Computed values

## Fr2AgSbBr6 [Fm-3m]
r2SCAN+rVV10 shifted to the HSE06 gap results
long-wavelength refractive index: 2.28
optical permittivity ε_opt: 5.22
index of refraction n for 589 nm light: 2.60
absorption threshold for vertical transitions at α = 1 μm⁻¹: 2.67 eV
calculated onset energy in excess of the band gap E_g: 1.16 eV
absorption threshold for vertical transitions at α = 10 μm⁻¹: 2.67 eV

## monoclinic K2LiTl3Cl6 [C2/m, No. 12]
r2SCAN+rVV10 shifted to the HSE06 gap results
long-wavelength refractive index: 1.87
optical permittivity ε_opt: 3.50
index of refraction n for 589 nm light: 1.92
long-wavelength Δn: 0.022
optical birefringence at 589 nm: 0.023
ν_d: 24

## monoclinic SrInTaO5 [C2/c, No. 15]
r2SCAN shifted to the HSE06 gap results
long-wavelength refractive index: 1.93
optical permittivity ε_opt: 3.74
index of refraction n for 589 nm light: 1.98
long-wavelength Δn: 0.022
optical birefringence at 589 nm: 0.027
ν_d: 31

## monoclinic NaLiTlF5 [C2/c, No. 15]
r2SCAN shifted to the HSE06 gap results
long-wavelength refractive index: 1.47
optical permittivity ε_opt: 2.17
index of refraction n for 589 nm light: 1.49
long-wavelength Δn: 0.034
optical birefringence at 589 nm: 0.036
ν_d: 46

## trigonal K2U(PO4)2 [P-3, No. 147]
r2SCAN+U shifted to the HSE06 gap results
long-wavelength refractive index: 1.59
optical permittivity ε_opt: 2.53
index of refraction n for 589 nm light: 1.61
long-wavelength Δn: 0.010
optical birefringence at 589 nm: 0.010
ν_d: 53

## tetragonal CsRbReO4 [I-4, No. 82]
r2SCAN+rVV10 shifted to the HSE06 gap results
long-wavelength refractive index: 1.65
optical permittivity ε_opt: 2.71
index of refraction n for 589 nm light: 1.71
long-wavelength Δn: 0.092
optical birefringence at 589 nm: 0.140
absorption threshold for vertical transitions at α = 1 μm⁻¹: 2.26 eV

## monoclinic K2CeSi6O15 [C2/c, No. 15]
r2SCAN shifted to the HSE06 gap results
long-wavelength refractive index: 1.60
optical permittivity ε_opt: 2.57
index of refraction n for 589 nm light: 1.62
long-wavelength Δn: 0.018
optical birefringence at 589 nm: 0.020
ν_d: 42

## monoclinic ErScO2Se [P21/m, No. 11]
r2SCAN shifted to the HSE06 gap results
long-wavelength refractive index: 2.28
optical permittivity ε_opt: 5.22
index of refraction n for 589 nm light: 2.38
long-wavelength Δn: 0.144
optical birefringence at 589 nm: 0.178
ν_d: 18